[r2SCAN shifted to the HSE06 gap+SOC] potassium yttrium bismuth telluride K3YBi2Te6 [#12]: index of refraction along a at a wavelength of 589 nm = 3.40, refractive index nb at 589 nm = 3.47, RI (λ = 589 nm, ⊥ ab plane) = 3.38
[r2SCAN shifted to the HSE06 gap] rubidium tungsten fluoride Rb2WF8 [#44]: index of refraction along a at a wavelength of 589 nm = 1.55, refractive index nb at 589 nm = 1.56, RI at 589 nm (along c) = 1.52
[r2SCAN+rVV10 shifted to the HSE06 gap] AgCl4Sb [#15]: refractive index nb at 589 nm = 2.09, n(589 nm) at 3° from the a axis = 2.18, refractive index at 589 nm for light polarized nearly perpendicular to the ab plane = 2.47
[r2SCAN+rVV10 shifted to the HSE06 gap] tetragonal InTe2Tl: real part of the refractive index at 589 nm with the electric field perpendicular to c = 4.04, RI at 589 nm (along c) = 4.43
[r2SCAN+U shifted to the HSE06 gap] sodium cobalt chromium oxide Na3CoCr3O8 [#166]: real part of the refractive index at 589 nm with the electric field perpendicular to c = 2.60, RI at 589 nm (along c) = 2.07
[r2SCAN+rVV10 shifted to the HSE06 gap] C14H14N4S4 [C2/c]: principal index of refraction at λ = 589 nm with vibration direction 43° from c = 1.80, n(589 nm) at 18° from the a axis = 1.90, refractive index nb at 589 nm = 2.03
[r2SCAN+U shifted to the HSE06 gap] triclinic BiNiO3: n(589 nm) at 17° from the a axis = 2.96, principal index of refraction at λ = 589 nm with vibration direction 12° from c = 3.26, real part of the refractive index at 589 nm with the electric field 17° off the b axis = 3.42
[r2SCAN+rVV10 shifted to the HSE06 gap] C10H10Cl4OTi2 [#14]: n(589 nm) at 50° from the a axis = 1.91, principal index of refraction at λ = 589 nm with vibration direction 14° from c = 1.93, refractive index nb at 589 nm = 1.94
[r2SCAN+U shifted to the HSE06 gap] gallium titanium vanadium oxide GaTiV2O6 [#146]: real part of the refractive index at 589 nm with the electric field perpendicular to c = 2.96, RI at 589 nm (along c) = 2.75
[r2SCAN+rVV10 shifted to the HSE06 gap] lithium tin bromide Li2Sn3Br8 [#12]: n(589 nm) at 42° from the a axis = 2.24, refractive index nb at 589 nm = 2.27, principal index of refraction at λ = 589 nm with vibration direction 21° from c = 2.28
[r2SCAN+rVV10 shifted to the HSE06 gap] CsRbSnSe2S [C2/m]: refractive index nb at 589 nm = 2.02, principal index of refraction at λ = 589 nm with vibration direction 63° from c = 2.17, n(589 nm) at 26° from the a axis = 2.24
[r2SCAN+rVV10 shifted to the HSE06 gap] plutonium tin chloride PuSnCl5 [#11]: n(589 nm) at 32° from the a axis = 1.92, principal index of refraction at λ = 589 nm with vibration direction 31° from c = 1.99, refractive index nb at 589 nm = 2.01
[r2SCAN shifted to the HSE06 gap] barium titanium oxide BaTi4O9 [#59]: index of refraction along a at a wavelength of 589 nm = 2.22, refractive index nb at 589 nm = 2.23, RI at 589 nm (along c) = 2.28 [experiment: refractive index = 2.41 (orthorhombic, at 589 nm, middle principal value), refractive index = 2.38 (orthorhombic, at 589 nm, least principal value)]
[r2SCAN shifted to the HSE06 gap] glaserite-type BaMgNa2O8P2 [#164]: real part of the refractive index at 589 nm with the electric field perpendicular to c = 1.64, RI at 589 nm (along c) = 1.66
[r2SCAN+rVV10 shifted to the HSE06 gap] thallium silver telluride TlAgTe [#62]: index of refraction along a at a wavelength of 589 nm = 5.24, refractive index nb at 589 nm = 5.16, RI at 589 nm (along c) = 4.49
[r2SCAN shifted to the HSE06 gap] sodium lithium uranium sulfide Na2LiUS4 [#10]: principal index of refraction at λ = 589 nm with vibration direction 48° from c = 2.19, refractive index nb at 589 nm = 2.41, n(589 nm) at 30° from the a axis = 2.53
[r2SCAN shifted to the HSE06 gap] potassium thallium tin oxide K2Tl2SnO6 [#12]: RI (λ = 589 nm, ⊥ ab plane) = 1.92, index of refraction along a at a wavelength of 589 nm = 2.09, refractive index nb at 589 nm = 2.09
[r2SCAN+rVV10 shifted to the HSE06 gap] DyCo(CN)6·4H2O [Cmcm]: index of refraction along a at a wavelength of 589 nm = 1.67, refractive index nb at 589 nm = 1.66, RI at 589 nm (along c) = 1.65
[r2SCAN+rVV10 shifted to the HSE06 gap] CsAu2AsS4 [I222]: index of refraction along a at a wavelength of 589 nm = 2.67, refractive index nb at 589 nm = 2.50, RI at 589 nm (along c) = 2.46
[r2SCAN shifted to the HSE06 gap] F7IRb2 [#15]: principal index of refraction at λ = 589 nm with vibration direction 19° from c = 1.64, refractive index nb at 589 nm = 1.67, n(589 nm) at 59° from the a axis = 1.68
[r2SCAN+rVV10 shifted to the HSE06 gap] cesium lead arsenide CsPbAs [#160]: real part of the refractive index at 589 nm with the electric field perpendicular to c = 3.87, RI at 589 nm (along c) = 3.02
[r2SCAN shifted to the HSE06 gap] α-F4OU: real part of the refractive index at 589 nm with the electric field perpendicular to c = 1.67, RI at 589 nm (along c) = 1.72
[r2SCAN shifted to the HSE06 gap] lanthanum bismuth hydride La2BiH3 [#12]: refractive index nb at 589 nm = 3.24, index of refraction along a at a wavelength of 589 nm = 3.72, RI (λ = 589 nm, ⊥ ab plane) = 4.81
[r2SCAN+U shifted to the HSE06 gap] CaO20P4V4 [#2]: real part of the refractive index at 589 nm with the electric field 26° off the b axis = 0.67, principal index of refraction at λ = 589 nm with vibration direction 52° from c = 2.24, n(589 nm) at 30° from the a axis = 2.43
[r2SCAN shifted to the HSE06 gap] zinc indium tin phosphide ZnIn2SnP4 [#121]: real part of the refractive index at 589 nm with the electric field perpendicular to c = 3.54, RI at 589 nm (along c) = 3.52
[r2SCAN+rVV10 shifted to the HSE06 gap] Cl3F3N3P3 [#36]: index of refraction along a at a wavelength of 589 nm = 1.68, refractive index nb at 589 nm = 1.64, RI at 589 nm (along c) = 1.65
[r2SCAN+rVV10 shifted to the HSE06 gap] thallium manganese titanium telluride TlMnTiTe3 [#11]: refractive index nb at 589 nm = 3.63, n(589 nm) at 24° from the a axis = 3.51, principal index of refraction at λ = 589 nm with vibration direction 38° from c = 3.82
[r2SCAN+U shifted to the HSE06 gap] MnO7P2 [#176]: real part of the refractive index at 589 nm with the electric field perpendicular to c = 1.96, RI at 589 nm (along c) = 1.88
[r2SCAN shifted to the HSE06 gap] potassium yttrium scandium oxide K4Y3ScO8 [#166]: real part of the refractive index at 589 nm with the electric field perpendicular to c = 1.86, RI at 589 nm (along c) = 1.79
[r2SCAN+rVV10 shifted to the HSE06 gap] BaLaAgSe3 [Pnma]: index of refraction along a at a wavelength of 589 nm = 2.91, refractive index nb at 589 nm = 2.89, RI at 589 nm (along c) = 2.92
[r2SCAN+rVV10 shifted to the HSE06 gap] CsAuTe3 [C2/c]: principal index of refraction at λ = 589 nm with vibration direction 25° from c = 3.71, refractive index nb at 589 nm = 3.36, n(589 nm) at 12° from the a axis = 3.46
[r2SCAN+rVV10 shifted to the HSE06 gap] sodium silver plutonium chloride NaAgPuCl5 [#15]: n(589 nm) at 25° from the a axis = 1.71, refractive index nb at 589 nm = 1.75, principal index of refraction at λ = 589 nm with vibration direction 39° from c = 1.76